{"formula": "Nb2CrO6", "sg": "C2/m", "xc": "r2SCAN+U", "DOS effective mass md* of the conduction band [m0]": 4.4, "CB effective density of states at 300 K [per cm³]": 2.3e+20, "energy distance to the next-lowest conduction band with the same spin orientation [eV]": 0.20, "hole effective mass [m0]": 27, "density of states effective mass of holes [m0]": 19, "NV (300 K) [per cm³]": 2.1e+21}
{"formula": "C20H14F2N2", "sg": "P21/c", "xc": "r2SCAN+rVV10", "DOS effective mass md* of the conduction band [m0]": 4.5, "CB effective density of states at 300 K [per cm³]": 2.4e+20, "spacing of the two lowest CBs [eV]": 0.00, "hole effective mass [m0]": 0.72, "density of states effective mass of holes [m0]": 2.6, "NV (300 K) [per cm³]": 1.1e+20}